Calculated properties

r2SCAN+D4 run on CdI2-type MgBr2 finished: volume of the conventional unit cell (Z = 1) = 80.37 Å³
HSE06 run on NiCo3 (P-6m2, No. 187) finished: cell volume V (Z = 1) = 45.41 Å³
SG4 run on W3SiGe5 (C2, No. 5) finished: unit cell volume (Z = 2) = 263.3 Å³
PET-OMAD-S (machine-learned potential) run on Nb2HfN3 (P-3m1, No. 164) finished: volume of the unit cell (6 atoms) = 64.53 Å³
LDA run on NiTeSe (P3m1) finished: cell volume V (3 atoms) = 56.82 Å³, volume per atom = 18.94 Å³
r²SCAN run on CaSO4 (I41/amd, No. 141) finished: unit cell volume (Z = 4) = 296.9 Å³, volume per atom = 12.37 Å³
r2SCAN+rVV10 run on PtLaAs (I41md, No. 109) finished: unit cell volume = 269.6 Å³, number of formula units Z = 4, volume per atom = 22.47 Å³
revPBE run on vulcanite CuTe (remark: it relaxed far from the starting structure) finished: unit-cell volume = 139.9 Å³, number of atoms in the cell = 4
r²SCAN run on Co2Na3KO6 (P1, No. 1) finished: conventional cell volume = 181.1 Å³, number of formula units Z = 1
MACE-MPA-0 (machine-learned potential) run on ScAlO3 (R3c) finished: unit-cell volume (hexagonal axes, 30 atoms) = 300.6 Å³, volume per atom = 10.02 Å³
r2SCAN+D3(BJ) run on Sn2S3Se (Cm, No. 8) finished: unit cell volume = 286.5 Å³, number of formula units Z = 2, volume per atom = 23.88 Å³
r²SCAN run on Cu4BiNaKO8 (Pc, No. 7) finished: cell volume V (Z = 2) = 404.7 Å³, volume per atom = 13.49 Å³
GGA-PBEsol run on CaCs2F4 (I4/mmm, No. 139) finished: unit cell volume (14 atoms) = 294.2 Å³
GGA-PBEsol run on Sr2PtO4 (Cmmm) finished: volume of the conventional unit cell = 231.4 Å³, number of atoms in the cell = 14
r²SCAN run on Rb2TiI6O18 (R-3, No. 148) finished: volume of the unit cell (hexagonal axes) = 1309 Å³, number of atoms in the cell = 81
MACE-MPA-0 (machine-learned potential) run on GeTi5C5Sn (Cm, No. 8) finished: unit cell volume = 283.8 Å³, number of atoms in the cell = 24, volume per atom = 11.83 Å³
r²SCAN run on CaAu2GaAs (I4mm) finished: volume of the unit cell (Z = 2) = 206.0 Å³, volume per atom = 20.60 Å³
GGA-PBEsol run on HfTaSi2 (P21/m, No. 11) finished: unit-cell volume (Z = 2) = 126.2 Å³
GGA-PBE run on TiPbO3 (R3m, No. 160) finished: cell volume V (hexagonal axes, 15 atoms) = 194.0 Å³
RPBE run on simple cubic Bi finished: conventional cell volume = 36.29 Å³, number of atoms in the cell = 1
HSE06+D3 run on Bi3InS6 (P21/m) finished: unit cell volume (Z = 2) = 457.6 Å³
SevenNet-l3i5 (machine-learned potential) run on Rh6MnCr5 (Cmmm, No. 65) (remark: not the ground state) finished: unit cell volume = 319.8 Å³, number of atoms in the cell = 24, volume per atom = 13.32 Å³
GGA-PBE run on AlGa3Zr (P4/mmm, No. 123) finished: conventional cell volume = 180.5 Å³, number of atoms in the cell = 10
HSE06 run on AlInNa2Te4 (I-42m, No. 121) finished: unit cell volume = 486.1 Å³, number of atoms in the cell = 16